Computed values

With r2SCAN meta-GGA, we obtain for KAu5 (P6/mmm) a volume of the unit cell of 128.2 Å³, a number of atoms in the cell of 6 and a volume per atom of 21.37 Å³. With r²SCAN+rVV10, we obtain for LaRh₂As (lanthanum rhodium arsenide) (No. 63) a volume of the unit cell (Z = 4) of 307.2 Å³. With r2SCAN meta-GGA, we obtain for Dy₂Zr₂N₃ (dysprosium zirconium nitride) (No. 12) a volume of the unit cell of 215.6 Å³ and a number of formula units Z of 2. With r2SCAN meta-GGA, we obtain for B₂SO₆ (No. 14) a volume of the unit cell of 408.2 Å³, a number of atoms in the cell of 36 and a volume per atom of 11.34 Å³. With rev-vdW-DF2, we obtain for BiAgOCl₂ (No. 63) a volume of the unit cell (Z = 4) of 421.0 Å³. With r2SCAN meta-GGA, we obtain for intermetallic Sc₂AgZn (No. 51) a volume of the unit cell (8 atoms) of 154.1 Å³ and a volume per atom of 19.26 Å³. Calculations on intermetallic Sr₂AuZn (No. 38) with PET-MAD-S 1.6 (machine-learned potential) yield a volume of the unit cell of 240.7 Å³ and a number of atoms in the cell of 8. With r2SCAN meta-GGA, we obtain for CsTlO₂ (cesium thallium oxide) (No. 166) a volume of the unit cell (hexagonal axes, 12 atoms) of 219.7 Å³. With r2SCAN meta-GGA, we obtain for As₂Te₂Se (No. 11) a volume of the unit cell (10 atoms) of 287.9 Å³. With DFT (PBEsol), we obtain for CaCsAt₃ (No. 194) a volume of the unit cell of 475.2 Å³ and a number of atoms in the cell of 10. Calculations on HfGeAs (No. 129) with r2SCAN meta-GGA yield a volume of the unit cell of 110.7 Å³ and a number of atoms in the cell of 6. With DFT (PBE), we obtain for Pr₂Si₄N₇ (No. 216) a volume of the unit cell of 662.0 Å³ and a number of formula units Z of 4. With HSE06 hybrid DFT, we obtain for Bi₂CdHfO₆ (bismuth cadmium hafnium oxide) (No. 146) a volume of the unit cell (hexagonal axes) of 449.7 Å³ and a number of formula units Z of 3. Calculations on double perovskite IrCaBa₂O₆ with r²SCAN+rVV10 yield a volume of the unit cell (40 atoms) of 579.2 Å³. With r²SCAN+rVV10, we obtain for RbGa₁₂As₁₁ (rubidium gallium arsenide) (No. 223) a volume of the unit cell of 1210 Å³ and a number of formula units Z of 2. With r²SCAN+rVV10, we obtain for Mg₂(CH₂O₂N)(BO₃) (No. 4) a volume of the unit cell (Z = 2) of 309.4 Å³.